DFT results

Compound & Space group & Functional & States at the Fermi level [per eV per atom] \\
\hline
Ba12Rh2Ag5 & C2/m & r2SCAN & 0.65 \\
BaRh$_{2}$Si$_{2}$ & No. 14 & r2SCAN & 0.32 \\
Sc$_{3}$Ag$_{8}$ & No. 12 & r2SCAN & 0.47 \\
LaFe$_{5}$P$_{3}$ & No. 63 & r2SCAN & 0.51 \\
CaRuPdSi$_{2}$ & No. 119 & r2SCAN & 0.30 \\
Ti$_{2}$TaNb$_{5}$ & No. 139 & r2SCAN & 1.33 \\
TiNb$_{14}$Cr & No. 65 & r2SCAN & 1.18 \\
La$_{6}$CoIr$_{2}$ & No. 14 & r2SCAN & 1.04 \\
Sr$_{2}$Pt$_{3}$Ga$_{5}$ & No. 72 & r2SCAN & 0.35 \\
SrCaSi & No. 189 & r2SCAN & 0.006 \\
La$_{3}$Rh$_{7}$Sn$_{2}$ & No. 166 & r2SCAN & 0.99 \\
Cr$_{5}$O$_{8}$ & No. 12 & r²SCAN+U & 0.42 \\
Y$_{2}$ScGa$_{9}$ & No. 123 & r2SCAN & 0.42 \\
La$_{3}$Ni$_{4}$Si$_{4}$ & No. 71 & r2SCAN & 0.79 \\
NbPd5Zn4 & P4/mmm & r2SCAN & 0.35 \\
TiVC$_{2}$ & No. 194 & r2SCAN & 0.48 \\
SrYGa4 & I-4m2 & r2SCAN & 0.51 \\
SrCuSn$_{3}$ & No. 63 & r2SCAN & 0.33 \\
SrNi$_{2}$In$_{5}$ & No. 71 & r2SCAN & 0.29 \\
UNi$_{4}$In & No. 216 & r2SCAN & 0.96 \\
Nb$_{4}$GaGe & No. 124 & r2SCAN & 0.62 \\
LaCuAsF & No. 129 & r2SCAN & 0.035 \\
Rh$_{5}$Pt & No. 38 & r2SCAN & 1.70 \\
Sc$_{6}$Ir$_{5}$Al & No. 71 & r2SCAN & 0.13 \\